Calculated properties

Compound, Symmetry, Functional, Net magnetic moment [μB/formula unit]
tetragonal CdBe₄S₅, I4̄m2, DFT (PBE), 0.00